With r2SCAN meta-GGA, we obtain for Ca3Pd2Sb3 (#63) a Bader partial charge averaged over Ca sites of 1.40 e, a Bader partial charge averaged over Pd sites of -0.88 e and a Bader partial charge averaged over Sb sites of -0.82 e. With r2SCAN meta-GGA, we obtain for BiP2SbZr4 (#187) a Bader partial charge averaged over Zr sites of 1.57 e, a Bader partial charge averaged over Bi sites of -1.16 e, a Bader partial charge averaged over Sb sites of -1.27 e and a Bader partial charge averaged over P sites of -1.93 e. With r2SCAN+U+rVV10, we obtain for FeGa2Cl6 (C2/c) a Bader partial charge averaged over Fe sites of 1.34 e, a Bader partial charge averaged over Ga sites of 1.13 e and a Bader partial charge averaged over Cl sites of -0.60 e. Calculations on As4Rh4Y3 (#71) with r2SCAN meta-GGA yield a Bader partial charge averaged over Y sites of 1.72 e, a Bader partial charge averaged over Rh sites of -0.52 e and a Bader partial charge averaged over As sites of -0.77 e. Calculations on Ti2AgIn3 (P4/mmm) with r2SCAN meta-GGA yield a Bader partial charge averaged over Ti sites of 0.85 e, a Bader partial charge averaged over Ag sites of -0.26 e and a Bader partial charge averaged over In sites of -0.48 e. Calculations on CoMn2Pd (#123) with r2SCAN meta-GGA yield a Bader partial charge averaged over Mn sites of 0.63 e, a Bader partial charge averaged over Co sites of -0.48 e and a Bader partial charge averaged over Pd sites of -0.77 e. With r2SCAN+rVV10, we obtain for C14H18Cl2HgN2 (P-4b2) a Bader partial charge averaged over N sites of -1.31 e, a Bader partial charge averaged over H sites of 0.05 e, a Bader partial charge averaged over Hg sites of 0.98 e, a Bader partial charge averaged over C sites of 0.14 e and a Bader partial charge averaged over Cl sites of -0.65 e. With r2SCAN meta-GGA, we obtain for Pd3Se2 (#15) a Bader partial charge averaged over Pd sites of 0.10 e and a Bader partial charge averaged over Se sites of -0.16 e. With r2SCAN meta-GGA, we obtain for BaHfSi3O9 (P-6c2) a Bader partial charge averaged over Ba sites of 1.71 e, a Bader partial charge averaged over Hf sites of 2.81 e, a Bader partial charge averaged over Si sites of 3.33 e and a Bader partial charge averaged over O sites of -1.61 e. Calculations on Ag3Ca2MgSn4 (#115) with r2SCAN meta-GGA yield a Bader partial charge averaged over Ca sites of 1.44 e, a Bader partial charge averaged over Mg sites of 1.53 e, a Bader partial charge averaged over Ag sites of -0.65 e and a Bader partial charge averaged over Sn sites of -0.62 e. With r2SCAN meta-GGA, we obtain for BiCGaSc4 (#63) a Bader partial charge averaged over Sc sites of 1.54 e, a Bader partial charge averaged over Ga sites of -2.07 e, a Bader partial charge averaged over C sites of -2.28 e and a Bader partial charge averaged over Bi sites of -1.80 e. Calculations on PbPt(PO4)2 (C2/m) with r2SCAN meta-GGA yield a Bader partial charge averaged over Pb sites of 1.60 e, a Bader partial charge averaged over Pt sites of 1.83 e, a Bader partial charge averaged over P sites of 3.86 e and a Bader partial charge averaged over O sites of -1.39 e. With r2SCAN meta-GGA, we obtain for LaScNi2As2 (P-3m1) a Bader partial charge averaged over La sites of 1.52 e, a Bader partial charge averaged over Sc sites of 1.61 e, a Bader partial charge averaged over Ni sites of -0.41 e and a Bader partial charge averaged over As sites of -1.16 e. Calculations on Al4Ge2RuY2 (#139) with r2SCAN meta-GGA yield a Bader partial charge averaged over Y sites of 1.57 e, a Bader partial charge averaged over Ru sites of -4.93 e, a Bader partial charge averaged over Al sites of 1.50 e and a Bader partial charge averaged over Ge sites of -2.12 e. With r2SCAN meta-GGA, we obtain for AgGe3Ni4Y2 (#115) a Bader partial charge averaged over Y sites of 1.78 e, a Bader partial charge averaged over Ni sites of -0.46 e, a Bader partial charge averaged over Ag sites of -0.40 e and a Bader partial charge averaged over Ge sites of -0.44 e. With r2SCAN meta-GGA, we obtain for GeSn3Sr2 (#25) a Bader partial charge averaged over Sr sites of 1.39 e, a Bader partial charge averaged over Sn sites of -0.64 e and a Bader partial charge averaged over Ge sites of -0.88 e. Calculations on AsCaNiO5 (#19) with r2SCAN+U yield a Bader partial charge averaged over Ca sites of 1.65 e, a Bader partial charge averaged over Ni sites of 1.51 e, a Bader partial charge averaged over As sites of 2.80 e and a Bader partial charge averaged over O sites of -1.19 e. Calculations on EuInPt4 (#216) with r2SCAN meta-GGA yield a Bader partial charge averaged over Eu sites of 1.43 e, a Bader partial charge averaged over Pt sites of -0.54 e and a Bader partial charge averaged over In sites of 0.73 e. With r2SCAN meta-GGA, we obtain for MnPW (#62) a Bader partial charge averaged over W sites of 0.77 e, a Bader partial charge averaged over Mn sites of 0.44 e and a Bader partial charge averaged over P sites of -1.21 e. With r2SCAN meta-GGA, we obtain for Pt4Rh (#87) a Bader partial charge averaged over Rh sites of 0.30 e and a Bader partial charge averaged over Pt sites of -0.08 e. With r2SCAN meta-GGA, we obtain for RhRuV2 (#12) a Bader partial charge averaged over V sites of 1.08 e, a Bader partial charge averaged over Ru sites of -1.01 e and a Bader partial charge averaged over Rh sites of -1.15 e. With r2SCAN meta-GGA, we obtain for Ni2S6Ta9 (#189) a Bader partial charge averaged over Ni sites of -1.48 e, a Bader partial charge averaged over Ta sites of 1.12 e and a Bader partial charge averaged over S sites of -1.18 e. Calculations on Ge3IrLa3 (#12) with r2SCAN meta-GGA yield a Bader partial charge averaged over La sites of 1.37 e, a Bader partial charge averaged over Ir sites of -1.45 e and a Bader partial charge averaged over Ge sites of -0.88 e. Calculations on C3In3Mo2Ti4 (#15) with r2SCAN meta-GGA yield a Bader partial charge averaged over Ti sites of 1.47 e, a Bader partial charge averaged over Mo sites of 0.73 e, a Bader partial charge averaged over In sites of -0.60 e and a Bader partial charge averaged over C sites of -1.86 e. With r2SCAN meta-GGA, we obtain for Co7Hf3Mn2 (#166) a Bader partial charge averaged over Hf sites of 1.48 e, a Bader partial charge averaged over Mn sites of 0.02 e and a Bader partial charge averaged over Co sites of -0.64 e. With r2SCAN meta-GGA, we obtain for Ag2AsS4Sb (#74) a Bader partial charge averaged over Ag sites of 0.50 e, a Bader partial charge averaged over Sb sites of 1.26 e, a Bader partial charge averaged over As sites of 0.87 e and a Bader partial charge averaged over S sites of -0.78 e. With r2SCAN meta-GGA, we obtain for Sc6GaAs2S3 (C2/m) a Bader partial charge averaged over Sc sites of 1.63 e, a Bader partial charge averaged over Ga sites of -1.71 e, a Bader partial charge averaged over As sites of -1.76 e and a Bader partial charge averaged over S sites of -1.53 e. Calculations on TiMo15 (Cmmm) with r2SCAN meta-GGA yield a Bader partial charge averaged over Ti sites of 1.22 e and a Bader partial charge averaged over Mo sites of -0.08 e. Calculations on Be2H8NaRb3 (#164) with r2SCAN meta-GGA yield a Bader partial charge averaged over Rb sites of 0.81 e, a Bader partial charge averaged over Na sites of 0.84 e, a Bader partial charge averaged over Be sites of 1.62 e and a Bader partial charge averaged over H sites of -0.81 e. Calculations on Zr2Ni4GaAl (P-3m1) with r2SCAN meta-GGA yield a Bader partial charge averaged over Zr sites of 1.65 e, a Bader partial charge averaged over Ni sites of -1.22 e, a Bader partial charge averaged over Ga sites of -0.01 e and a Bader partial charge averaged over Al sites of 1.59 e. Calculations on NaLuZn2F8 (I422) with r2SCAN meta-GGA yield a Bader partial charge averaged over Na sites of 0.91 e, a Bader partial charge averaged over Lu sites of 2.38 e, a Bader partial charge averaged over Zn sites of 1.52 e and a Bader partial charge averaged over F sites of -0.79 e. Calculations on PSe4Y (#14) with r2SCAN+rVV10 yield a Bader partial charge averaged over Y sites of 1.96 e, a Bader partial charge averaged over P sites of 0.51 e and a Bader partial charge averaged over Se sites of -0.62 e.